| crystal | space group | case | theory | lowest zone-center optical phonon frequency (negative if imaginary) [cm^-1] |
|---|---|---|---|---|
| rhombohedral AlAs₄In₄P | R3m | -3% uniaxial deformation along [112̄0], cell otherwise fixed | r²SCAN | 33.82 |